Task: estimate the r²SCAN result for a pair made of Mg substituting for Hf and Sr substituting for Hf in HfZrO4 (space group Pc) (ordered alloy phase).
Answer: binding energy (positive if they attract) (Mg_Hf(-2) + Sr_Hf(-2) → Mg_Hf–Sr_Hf(-4)) -0.44 eV

Q: What does PBE0 give for N on O's site next to a vacancy of In in InGaZnO4 (space group P2/m) (an ordered alloy) (remark: the host may rearrange around v_In(0))?
A: The binding energy (positive if they attract) (N_O(0) + v_In(0) → N_O–v_In(0)) is 3.17 eV.